Simulation summary

We ran LDA on monoclinic cobalt digermanide (CoGe₂) (#12) (+3% biaxial (001) strain at constant perpendicular cell length) and found that its DOS near EF (about ±0.2 eV) is 0.582 states/eV per atom. We ran r2SCAN on SrCo2Sn8 (Cccm) and found that its mean atomic volume is 24.2 A^3/atom. We ran HISS on tetragonal ordered Ti₃Mo₀.₅W₀.₅Co₂ (#139) and found that its DOS near EF (about ±0.4 eV) is 0.516 states/eV per atom and its highest Gamma-point phonon wavenumber of the calculated cell is 337.9 cm-1. When Pt(100) on a PbCl₂(100) substrate is calculated with r2SCAN+rVV10, the d_min (film–substrate) is 2.34 Å and the interface dipole (ID) is -0.339 eV. When trigonal PaScMnO₆ (#149) is calculated with r2SCAN+U shifted to the HSE06 gap, the direct optical absorption onset E_onset at 1 μm⁻¹ is 3.79 eV, the computed absorption edge offset above Eg is 0.17 eV, the direct optical absorption onset E_onset at 10 μm⁻¹ is 3.93 eV, the direct contribution to the absorption coefficient at 589 nm is 0.00 per μm and the limiting efficiency of a 0.5-micrometre-thick solar cell based on the direct absorption spectrum is 0.3 %. We ran r2SCAN on rhombohedral PtNi₂Ge₄ (#166) and found that its L* value is 77, its a* value is 1, its b* coordinate in CIELAB colour space is -4 and its chroma in the CIE L*a*b* colour space is 5. We ran r2SCAN shifted to the HSE06 gap on cubic InKRb₂H₆ (#225) and found that its direct optical absorption onset E_onset at 10 μm⁻¹ is 5.15 eV, its direct contribution to the absorption coefficient at 589 nm is 0.00 per μm and its limiting efficiency of a 0.5-micrometre-thick solar cell based on the direct absorption spectrum is 0.5 %. When orthorhombic Ni₃Rb₂S₄ (#69) is calculated with r2SCAN, the shortest Ni–S distance is 2.20 Å and the shortest Rb–S distance is 3.40 Å. We ran r2SCAN on the (101̄4) surface of rhombohedral Al₆PtLa₂Si₄ (#166) (top layer Si, then LaAl₂) and found that its out-of-plane displacement of outer silicon atoms (positive away from the slab centre) is -0.13 Å. When trigonal HgLiKF₆ (#149) is calculated with TPSS, the computed energy band gap is 0.00 eV. When orthorhombic GaScBa₂S₅ (#36) is calculated with r2SCAN+rVV10, the computed band gap of the nonpolar reference structure is 0.66 eV. When orthorhombic BiSc₄S₂ (#63) is calculated with r2SCAN, the mean atomic volume is 20.9 A^3/atom. We ran MGGAC on orthorhombic copper metagermanate (+1% equibiaxial strain in (001)) (remark: not the ground state) and found that its magnetic moment is 0.20 μ_B/atom. When Ni on Ge's site in alpha-GeTe (R3m) (in the growth that favours it most) is calculated with r2SCAN+rVV10 with HSE06 band edges, the energy of formation for net charge +1 with the electron chemical potential at the VBM is 2.03 eV, the energy of formation for net charge 0 with the electron chemical potential at the VBM is 1.04 eV, the energy of formation for net charge -1 with the electron chemical potential at the VBM is 1.44 eV and the energy of formation for net charge -2 with the electron chemical potential at the VBM is 1.48 eV. We ran MACE-MPA-0 (machine-learned potential) on tetragonal Sc₂FeGe₄Sn₂ (#139) and found that its mean atomic volume is 19.5 A^3/atom. When Cu on In's site in In4As3P (Pmm2) is calculated with r2SCAN+rVV10, against HSE06's band edges, the acceptor ionization energy is 0.17 eV and the ionisation energy of the defect's deepest level with respect to the closer band edge is 0.17 eV. When monoclinic LiSbAt₄ (#12) is calculated with r2SCAN+rVV10 shifted to the HSE06 gap, the refractive index in the long-wavelength limit is 2.98, the optical dielectric constant is 8.88, the real part of the complex refractive index at 589 nm is 3.91, the optical birefringence (λ → ∞) is 0.072, the 589 nm birefringence is 0.683 and the direct optical absorption onset E_onset at 1 μm⁻¹ is 1.65 eV. We ran r2SCAN on orthorhombic ordered W₀.₇₅Mo₀.₂₅C (#25) and found that its E_f is -0.23 eV per atom. We ran HSE06 on SnZrCl6 (R-3) and found that its computed energy band gap is 3.23 eV. We ran RPA@r2SCAN on rhombohedral InMg₂N (#166) and found that its E_f is -0.54 eV per atom. When orthorhombic PuScO₃ (#62) is calculated with r2SCAN+U, the magnetic moment is 0.00 μ_B/atom. We ran MACE-MPA-0+D3(BJ) (machine-learned potential) on rhombohedral Ga₆InP₇ (#146) and found that its E_f is -0.37 eV per atom. We ran r2SCAN on V2Rh5Pt5 (C2/m) and found that its Re(ε) at 633 nm is -24 and its dielectric loss factor ε″ at 633 nm wavelength is 45. We ran r2SCAN on CrTi2N4 (Fd-3m) and found that its mean atomic volume is 10.4 A^3/atom.